Computed values

Formula	Symmetry	Method	Density [g/cm³]
FeAl2(PO4)3	R-3c	r²SCAN+U	3.30